{"compound": "rhombohedral BaTiO3", "space_group": "R3m", "system": "interstitial Mo", "method": "r2SCAN with HSE06 band edges", "remark": "further charges may be stable", "ε(3+/2+) − Ev [eV]": 2.59, "Ec − ε(3+/2+) [eV]": 1.37}